Simulation summary

Formula  Space group  Method  Remark  Result
La4Mg4N4S3O  Cm  r2SCAN  -  volume of the conventional unit cell 612.4 Å³; number of atoms in the cell 32
Zn8PdV3  P4/mmm  PBE  not the ground state; doubtful  volume of the conventional unit cell 171.3 Å³; number of formula units Z 1; volume per atom 14.27 Å³
SnAgCoGe2  P21  r2SCAN  -  volume of the conventional unit cell (Z = 16) 1606 Å³; volume per atom 20.07 Å³
2H-Si  -  SCC-DFTB (tight binding)  -  conventional cell volume (4 atoms) 81.47 Å³
AlGaPSb  Pmc21  SG4  -  cell volume 192.6 Å³; number of atoms in the cell 8
W2GeSi3  Cm  r2SCAN  -  unit-cell volume 166.0 Å³; number of atoms in the cell 12; volume per atom 13.83 Å³
AuRh2Zr  P4/mmm  r2SCAN  -  volume of the unit cell 63.92 Å³; number of atoms in the cell 4; volume per atom 15.98 Å³
Al2Ga3InAs6  P3m1  revPBE+D3(BJ)  -  cell volume (12 atoms) 281.1 Å³
AuLaTe  Pnma  PBE  -  volume of the conventional unit cell (12 atoms) 353.3 Å³
IrMgNaH6  P4/nmm  r2SCAN  -  conventional cell volume (18 atoms) 163.3 Å³; volume per atom 9.070 Å³
Cr2GeAs  P21  PBE  -  cell volume 109.9 Å³; number of atoms in the cell 8; volume per atom 13.74 Å³
TlYSe2  R-3m  HSE06  -  cell volume V (hexagonal axes) 1057 Å³; number of formula units Z 9; volume per atom 29.36 Å³
BaAuSi  P63/mmc  HSE06  -  unit cell volume (6 atoms) 163.8 Å³
Al2PdFe  Pm-3m  r2SCAN  -  unit cell volume (16 atoms) 207.5 Å³
CrSi2  Fddd  PET-OMat-S (machine-learned potential)  -  cell volume 285.4 Å³; number of atoms in the cell 24
B1 MnO  -  vdW-DF-cx  -  volume of the conventional unit cell (Z = 4) 84.24 Å³; volume per atom 10.53 Å³
Ni3FeSn2P6O24  R3  r2SCAN+U  -  unit-cell volume (hexagonal axes, 108 atoms) 1302 Å³
Y3PdAl3Ge2  P-62m  r2SCAN  -  volume of the unit cell 178.6 Å³; number of atoms in the cell 9
Pt4Rh  R-3m  r2SCAN  -  conventional cell volume (hexagonal axes, Z = 3) 224.9 Å³
Tl3Mg3Gd2  Cmmm  r2SCAN  -  volume of the conventional unit cell (Z = 2) 402.6 Å³
HgHCO3  C2/m  HSE06+D3  -  unit cell volume (24 atoms) 335.8 Å³
MgVN2  P63/mmc  r2SCAN  -  unit cell volume (8 atoms) 72.80 Å³; volume per atom 9.100 Å³
AlCuNiZr  P-3m1  r2SCAN  -  cell volume V (Z = 2) 119.1 Å³
LaZn3  P63/mmc  r2SCAN  -  cell volume (8 atoms) 169.3 Å³
cubic PbZrO3  Pm-3m  r2SCAN  -  volume of the unit cell (5 atoms) 72.07 Å³
orthorhombic tridymite (SiO2)  C2221  rigid-ion Morse (force field)  -  cell volume V 364.5 Å³; number of atoms in the cell 24; volume per atom 15.19 Å³
Ni3Ta2Se8  Pbam  r2SCAN  -  volume of the unit cell (Z = 2) 561.1 Å³
MoLiN2  R-3m  PET-OMAD-S (machine-learned potential)  -  unit-cell volume (hexagonal axes, 12 atoms) 113.1 Å³; volume per atom 9.427 Å³
La3ScS6  R-3  r2SCAN+rVV10  -  unit cell volume (hexagonal axes, 60 atoms) 1642 Å³
PtPdMg2  C2/m  PET-MAD-S 1.6 (machine-learned potential)  -  cell volume (8 atoms) 128.9 Å³
GaInP2  R-3m  PBE  -  conventional cell volume (hexagonal axes) 230.4 Å³; number of formula units Z 3
Ni2HfB2  Fmmm  PBEsol  -  conventional cell volume (20 atoms) 199.7 Å³